When F-43m CdS(100) on P212121 BaGeO3(001) is calculated with r²SCAN+rVV10, the W_sep is 0.71 J m⁻², the shortest film–substrate distance is 2.21 Å and the interface dipole Δ is 1.31 eV.
We ran r²SCAN+rVV10 on CrO2(110) (P42/mnm)/CuGaSe2(101) (I-42d) (remark: this method failed a lab check: work of separation) and found that its W_sep is 1.16 J m⁻².
We ran r²SCAN+rVV10 on Ga2O3(100) (C2/m)/La2Pd2O5(110) (P42/m) and found that its W_sep is 1.19 J m⁻², its shortest film–substrate distance is 1.87 Å and its interface dipole Δ is 1.02 eV.
We ran r²SCAN+rVV10 on Fm-3m Mg2Si(111) on P63/mmc MoSe2(0001) and found that its W_sep is 0.489 J m⁻², its shortest film–substrate distance is 2.76 Å and its interface dipole Δ is -1.15 eV.
We ran r²SCAN+rVV10 on MgAu(110) (Pm-3m)/WC(10-11) (P-6m2), coincidence cell 3 and found that its W_sep is 2.71 J m⁻², its shortest film–substrate distance is 2.43 Å and its work function difference (film minus the substrate) is -0.0858 eV.
We ran r²SCAN+rVV10 on TaN(10-10) (P-6m2)/Bi2O3(010) (P21/c) (remark: this method failed a lab check: work of separation) and found that its W_sep is 0.791 J m⁻².
When Li(110) (Im-3m)/TaO2(100) (P42/mnm) is calculated with r²SCAN+rVV10, the W_sep is 1.47 J m⁻², the shortest film–substrate distance is 1.84 Å and the work function difference (film minus the substrate) is -1.20 eV.
We ran r²SCAN+rVV10 on NdZn(111) (Pm-3m)/Ga(100) (Cmce) and found that its W_sep is 2.22 J m⁻², its shortest film–substrate distance is 2.53 Å and its work function difference (film minus the substrate) is -1.01 eV.